Calculated properties

Formula & Symmetry & Case & Theory & Remark & Result \\
\hline
potassium orthostannate & P-1, no. 2 & vanadium replacing Sn & r2SCAN with HSE06 band edges & further charges may be stable; Its formation energy is below zero at every Fermi level, so either the crystal takes up this defect in bulk, or a competing phase that would limit it isn't listed & zero-phonon line for hole capture in charge state 0 3.01 eV; lattice relaxation energy for hole capture by the 0 charge state 1.12 eV; average phonon energy ⟨ħω⟩ for hole trapping at a defect of charge 0 75 meV; Huang–Rhys factor S (lower bound, hole capture, q = 0) 15.0; classical barrier height Eb for nonradiative h⁺ capture at q = 0 0.80 eV; vertical emission energy for radiative hole capture by the 0 state 1.89 eV \\
quartz (silicon dioxide) & P3221, no. 154 & complex of F replacing O and C replacing O & HSE06 & C_O–F_O(-1) has rearranged away from the named sites & complex binding energy (positive if bound) for n-type limit, EF = Ec 0.26 eV \\
ScZr3Mo8 & R3m, no. 160 & - & r²SCAN & - & first-neighbor distance r(Mo–Mo) 2.68 angstrom; shortest Sc–Mo bond length 3.14 angstrom; shortest Zr–Mo bond length 3.14 angstrom \\
Rb3LaPu2O9 & P3m1 & - & HSE06 & - & theoretical smallest direct gap 2.87 eV \\
KNaNbBr6 & P-31c, no. 163 & - & r2SCAN+rVV10 & - & total magnetic moment per atom 0.1 μB/atom \\
Tb2SnS5 & Pbam, no. 55 & - & r²SCAN & - & temperature derivative of the conduction band minimum energy at 300 K without thermal expansion -0.04 meV/K; zero-point renormalization of the conduction band minimum at fixed lattice parameters -26 meV; phonon-induced CBM shift at T = 300 K in a fixed cell -32 meV \\
Pd2GeP & Pmc21, no. 26 & - & r²SCAN & - & enthalpy of formation -0.3 eV atom⁻¹ \\
Mg2MnNb2O8 & C2/c & - & r2SCAN+U & - & √⟨u_a²⟩ of Nb at 298 K 0.065 angstrom; rms displacement of Nb along the b axis at 298 K 0.066 angstrom; u_rms of Nb along c at 298 K 0.062 angstrom; √⟨u_a²⟩ of O at 298 K 0.083 angstrom; rms displacement of O along the b axis at 298 K 0.080 angstrom; u_rms of O along c at 298 K 0.078 angstrom \\
(001)-oriented SrCaFeNbO6 surface & C2/c, no. 15 & - & r²SCAN & - & E_surf 1.2 J m⁻² \\
Sc3Zn3In2 & Cmcm, no. 63 & - & r²SCAN & - & number of 3d electrons per scandium atom in filled states 1.9; occupied Sc 3d band centre relative to EF -1.33 eV; number of 3d electrons per zinc atom in filled states 9.9; occupied Zn 3d band centre relative to EF -7.40 eV; number of 5s electrons per indium atom in filled states 1.4; occupied In 5s band centre relative to EF -5.97 eV \\
Ba2AsN2 & C2/m, no. 12 & - & r2SCAN+rVV10 & - & number of 2p electrons per nitrogen atom in filled states 3.4; DOS-weighted average of E − E_VBM over occupied N 2p states -6.94 eV \\
Tb3ReO7 & Amm2, no. 38 & - & r²SCAN & - & average frequency weighted by the Tb partial VDOS 136 cm-1; average frequency weighted by the Re partial VDOS 194 cm-1; average frequency weighted by the O partial VDOS 424 cm-1 \\
P2TeSe6 & R3, no. 146 & - & r2SCAN+SOC & The undoped crystal's own electrons and holes change the coefficient by 10 μV/K or more up to 10¹⁸ per cm³ at 900 K, and the second set's often at heavier doping and lower temperature too. Those values hang on the gap, and on giving electrons and holes the same relaxation time. r2SCAN usually makes a gap too narrow. HSE06 gives these bands a gap of 1.58 eV & Seebeck coefficient at zero doping and 900 K with 1/τ(E) ∝ DOS(E) 179 uV/K \\
Hf2CAl & R3m, no. 160 & - & MACE-MPA-0 (machine-learned potential) & - & lowest optical-branch frequency at the BZ center (negative for an imaginary mode) 119.8 cm-1 \\
(001)-oriented RuAl6 surface & Cmcm, no. 63 & terminated by half a plane of Al over Al & r²SCAN & - & half the trace of the surface stress tensor (tensile positive) 1.9 N/m \\
Hf4Se5Te3 & Pm, no. 6 & 2D sheet, 1-layer & HSE06+D3(BJ) & doubtful: this k-mesh is coarse for a metal & surface electron affinity χ 4.8 eV \\
NH4B3H8 & Cmcm, no. 63 & - & r2SCAN+rVV10 & - & distance to the convex hull 58 meV per atom; E_coh per atom 3.40 eV atom⁻¹; calculated density 0.84 g/cm³ \\
TiTaNbPd & F-43m, no. 216 & - & r²SCAN & - & volume-normalised absorption cross-section of a small spherical particle in water over 400–700 nm 9.6 μm²/μm³; volume-normalised absorption cross-section of a small spherical particle in water over 700–1350 nm 2.7 μm²/μm³ \\
KV(HPO3)2 & Cmc21, no. 36 & for T = 300 K & r2SCAN+U & - & median group velocity vg of the heat carriers in the most thermally resistive direction 1.9 km s⁻¹ \\
Ba3SrNb2O9 & P63/m, no. 176 & - & r²SCAN & - & highest LO frequency of the IR-active modes 786 cm-1 \\
GdYV2O8 & I-4m2, no. 119 & - & r²SCAN & - & single-axis rms displacement u_rms (Gd, 0 K) 0.031 angstrom; single-axis rms displacement u_rms (Y, 0 K) 0.036 angstrom; single-axis rms displacement u_rms (V, 0 K) 0.037 angstrom; single-axis rms displacement u_rms (O, 0 K) 0.061 angstrom \\
K2PrNpO6 & Fm-3m, no. 225 & - & r²SCAN & 4f levels left out & distance to the convex hull 32 meV per atom; calculated density 5.46 g/cm³ \\
Co3InN & Pm-3m & - & r²SCAN & - & absorptive part of the interband relative permittivity at 0.5 eV 26; absorptive part of the interband relative permittivity at 0.75 eV 13; absorptive part of the interband relative permittivity at 1 eV 12; absorptive part of the interband relative permittivity at 1.25 eV 26; absorptive part of the interband relative permittivity at 1.5 eV 24; absorptive part of the interband relative permittivity at 2 eV 19 \\
ScHf2Ir9 & P4/mmm, no. 123 & - & r²SCAN & - & Fermi-level density of states 0.91 per eV per atom \\
In2Au2Pd & P-3m1 & - & mBEEF & - & cell volume per atom 20 A^3/atom \\
CdGa4Sb4Se & R3m, no. 160 & electrons in the conduction band & HSE06+SOC & - & maximum PF/τ at 300 K 8.8 ×10¹⁰ W/(m K² s); maximum PF/τ at 600 K 29 ×10¹⁰ W/(m K² s); maximum PF/τ at 900 K 57 ×10¹⁰ W/(m K² s) \\
chalcopyrite BeSnAs2 & I-42d, no. 122 & temperature: 300, mass of: Be, mass: 65.4 & Boltzmann equation in r2SCAN, with Be's mass set to 65.4 & - & average lattice thermal conductivity at 300 K (BTE, r2SCAN) with the atomic mass of one element changed 20.25 W/m-K; lattice thermal conductivity along the most conductive direction at 300 K (BTE, r2SCAN, atomic mass of one element changed) 20.66 W/m-K; smallest principal component of the lattice thermal conductivity tensor at 300 K from the Boltzmann transport equation with r²SCAN and a modified mass for one element 19.44 W/m-K; ratio of κph along the most conductive direction to that along the least conductive at 300 K with one element assigned a different mass (Boltzmann transport, r²SCAN meta-GGA) 1.06; r2SCAN BTE isotope-pure κph at T = 300 K, averaged over directions, with one element assigned a different mass 20.73 W/m-K; mean fractional linewidth ⟨Γ/ω⟩ at T = 300 K from the phonon BTE (r2SCAN, one element assigned a different mass) 0.47 % \\
Nb3Pd2 & I4/mmm, no. 139 & - & r²SCAN & - & ħω_p 5.74 eV; root-mean-square Fermi velocity 5.12 ×10⁵ m/s; ρ0 × λ 8.24 ×10⁻¹⁶ Ω m²; smallest intraband plasma frequency 5.06 eV; highest plasma frequency ωp in any direction 6.05 eV; ρ0λ along the best axis 7.03 ×10⁻¹⁶ Ω m² \\
Ca6Ag5Au & Cmmm, no. 65 & - & r²SCAN & - & absorptive part of the interband relative permittivity at 0.5 eV 9.5; absorptive part of the interband relative permittivity at 0.75 eV 3.5; absorptive part of the interband relative permittivity at 1 eV 3.3; absorptive part of the interband relative permittivity at 1.25 eV 5.0; absorptive part of the interband relative permittivity at 1.5 eV 6.3; absorptive part of the interband relative permittivity at 2 eV 8.2 \\
NaLiCaCl4 & Imma & - & r2SCAN+rVV10 & - & electron effective mass along the b axis 0.70 m0; electron mass parallel to the a-axis 1.6 m0; conduction-band effective mass along c 14 m0 \\
Cr2S3Se & P3m1, no. 156 & (0001)-plane biaxial strain: -0.5% & r2SCAN+rVV10 & - & theoretical band gap 0.3 eV \\
Hf3ZrO8 & P-1, no. 2 & - & r²SCAN & - & 24 component of the elastic stiffness tensor in Voigt notation -0.6 GPa; 25 component of the elastic stiffness tensor in Voigt notation -2.5 GPa; 26 component of the elastic stiffness tensor in Voigt notation -7.8 GPa; 34 component of the elastic stiffness tensor in Voigt notation -1.4 GPa; 35 component of the elastic stiffness tensor in Voigt notation 0.0 GPa; 36 component of the elastic stiffness tensor in Voigt notation 8.4 GPa \\